Crystal & Symmetry & Functional & Distance between the nearest copper and chlorine atoms [Å] & Distance between the nearest manganese and chlorine atoms [Å] & Distance between the nearest rubidium and chlorine atoms [Å] \\
\hline
Rb$_2$CuMnCl$_5$ & Cmc2$_1$ & r2SCAN+U+rVV10 & 2.22 & 2.45 & 3.15 \\